DFT results

formula	symmetry	theory	unit-cell volume [Å³]	number of formula units Z
V3Ru	Cmcm	PET-MAD-S 1.6 (machine-learned potential)	211.8	4